Computed values

* crystalline NbTaC₂–a-Al₂O₃ interface, with 2 O/nm² at the interface: r2SCAN with HSE06 band edges (remark: a learned potential made the glass; doubtful) hole barrier 3.299 eV
* Ag₃Ga–a-Al₂O₃ interface: r2SCAN with HSE06 band edges (remark: a learned potential made the glass; doubtful) hole barrier 4.34 eV
* monolayer Bi₂Se₃/Zn(0001): r2SCAN+rVV10 with HSE06 band edges (remark: this method failed a lab check: a barrier's change between two contacts, against spectra) hole barrier 1.656 eV
* Ga₃Mo–a-ZrO₂ interface: r2SCAN with HSE06 band edges (remark: a learned potential made the glass; doubtful) hole barrier 3.94 eV
* crystalline HfC on amorphous ZrO2 with 4.5 O/nm² between them: r2SCAN with HSE06 band edges (remark: a learned potential made the glass; doubtful) hole barrier 4.319 eV
* crystalline RhTa on amorphous Al2O3: r2SCAN with HSE06 band edges (remark: a learned potential made the glass; doubtful) hole barrier 4.268 eV
* crystalline Mo on amorphous HfO2 with 2 O/nm² between them: r2SCAN with HSE06 band edges (remark: a learned potential made the glass; doubtful) hole barrier 3.744 eV
* largely disordered Zn₃Os–a-HfO₂ interface, with 4.5 O/nm² at the interface: r2SCAN with HSE06 band edges (remark: a learned potential made the glass; doubtful) hole barrier 3.323 eV
* La₃Hf–a-HfO₂ interface: r2SCAN with HSE06 band edges (remark: a learned potential made the glass; doubtful) hole barrier 4.54 eV
* largely disordered Sc–a-HfO₂ interface, with 4.5 O/nm² at the interface: r2SCAN with HSE06 band edges (remark: a learned potential made the glass; doubtful) hole barrier 4.565 eV
* a-Y₀.₇Si₀.₃O₁.₄₁N₀.₁₆ gate dielectric on GaN: r2SCAN with hybrid band edges (remark: a learned potential made the glass) hole barrier 0.50 eV
* BaCa–a-HfO₂ interface: r2SCAN with HSE06 band edges (remark: a learned potential made the glass; doubtful) hole barrier 4.629 eV
* W₃Pt–a-SiO₂ interface: r2SCAN with HSE06 band edges (remark: a learned potential made the glass; doubtful) hole barrier 4.931 eV
* a-Si₀.₆La₀.₄O₁.₈ gate dielectric on GaN: r2SCAN with hybrid band edges (remark: a learned potential made the glass) hole barrier 1.071 eV
* a-Al₀.₉B₀.₁O₀.₆N₀.₆ gate dielectric on GaN: r2SCAN with hybrid band edges (remark: a learned potential made the glass) hole barrier 0.0390 eV
* crystalline Al₃Ti–a-HfSiO₄ interface: r2SCAN with HSE06 band edges (remark: a learned potential made the glass; doubtful) hole barrier 4.752 eV
* crystalline IrMo–a-Al₂O₃ interface, with 2 O/nm² at the interface: r2SCAN with HSE06 band edges (remark: a learned potential made the glass; doubtful) hole barrier 3.509 eV
* crystalline Hf3Sc on amorphous Al2O3: r2SCAN with HSE06 band edges (remark: a learned potential made the glass; doubtful) hole barrier 4.73 eV
* rhombohedral Bi(0001)/rhombohedral Bi₂Se₃(0001) interface: r2SCAN+rVV10 with HSE06 band edges (remark: this method failed a lab check: a barrier's change between two metals on one substrate) hole barrier 1.07 eV
* largely disordered SrTi–a-HfO₂ interface, with 4.5 O/nm² at the interface: r2SCAN with HSE06 band edges (remark: a learned potential made the glass; doubtful) hole barrier 4.494 eV
* Zr₃Nb–a-HfO₂ interface: r2SCAN with HSE06 band edges (remark: a learned potential made the glass; doubtful) hole barrier 4.311 eV
* largely disordered Cd3Pb on amorphous ZrO2: r2SCAN with HSE06 band edges (remark: a learned potential made the glass; doubtful) hole barrier 3.891 eV
* amorphous Ho0.7Hf0.3O1.65 on 4H-SiC: r2SCAN with hybrid band edges (remark: a learned potential made the glass; 4f levels left out) hole barrier 2.445 eV
* P63mc Ru7B3(0001) on R-3m Bi2Se3(0001): r2SCAN+rVV10 with HSE06 band edges (remark: this method failed a lab check: a barrier's change between two metals on one substrate) hole barrier 0.87 eV